When LaScPt2Zn [I-4m2] is calculated with DFT (r2SCAN), the reflectance at 450 nm is 34 %, the reflectance at 550 nm is 47 %, the reflectance at 633 nm is 51 % and the reflectance at 650 nm is 51 %.
When Ta6W5Ir [Immm] is calculated with DFT (r2SCAN), the reflectance at 450 nm is 51 %, the reflectance at 550 nm is 55 %, the reflectance at 633 nm is 59 % and the reflectance at 650 nm is 60 %.
When SrPt2B [P6222] is calculated with DFT (r2SCAN), the reflectance at 450 nm is 47 %, the reflectance at 550 nm is 46 %, the reflectance at 633 nm is 53 % and the reflectance at 650 nm is 54 %.
When ScAu8Zn2 [C2/m] is calculated with DFT (r2SCAN), the reflectance at 450 nm is 61 %, the reflectance at 550 nm is 66 %, the reflectance at 633 nm is 70 % and the reflectance at 650 nm is 70 %.